Crystal	Space group	Case	Theory	Remark	Result
SrVO<sub>3</sub>	Cmcm, orthorhombic	-	r2SCAN+U	-	V quadrupolar coupling constant C<sub>Q</sub> (absolute value) 11.1 MHz; maximum vanadium nuclear quadrupole resonance (NQR) frequency 2.37 MHz
Si (110)/ScAl<sub>3</sub> interface	-	-	r2SCAN with HSE06 band edges	this method failed its lab check	electron injection barrier 0.35 eV; hole injection barrier 0.77 eV
Ba<sub>3</sub>Ti<sub>2</sub>O<sub>7</sub>	Fmm2, orthorhombic	La substitutional on Ba (La<sub>Ba</sub>), site 4a at 0 0 0	r2SCAN with HSE06 band edges	further charges may be stable	unpaired electron count at charge +1 0.00; unpaired electron count at charge 0 1
Al (100)/NaHoS<sub>2</sub> (10-14) junction	-	-	r2SCAN+rVV10	this method failed a lab check: work of separation	interfacial work of separation 0.642 J/m2